Computed values

Q: What does r2SCAN+rVV10 give for tetragonal BaBiCl (space group I4/mmm)?
A: The ρ is 6.42 g/cm3, the cohesive energy is 3.94 eV/atom and the total DOS at the Fermi energy is 0.074 per eV per atom.